According to r2SCAN, ScAlCO (space group P63mc) has a unit cell volume of 92.77 Å³ and a number of formula units Z of 2.